Within r²SCAN, hexagonal RbNbS₂ (P6₃/mmc, #194) is found to have a volume of the conventional unit cell of 170.0 Å³ and a number of atoms in the cell of 8.
Within GGA-PBE, hexagonal KS (P6̄2m, #189) is found to have a volume of the conventional unit cell of 378.0 Å³ and a number of atoms in the cell of 12.
rhombohedral Y₄SeO₂ (R3̄m, #166) was studied in GGA-PBEsol, where its volume of the conventional unit cell (hexagonal axes) equals 397.0 Å³ and its number of formula units Z equals 3.
Within r²SCAN, trigonal InSiO₃ (P3̄1m, #162) is found to have a volume of the conventional unit cell (10 atoms) of 133.4 Å³.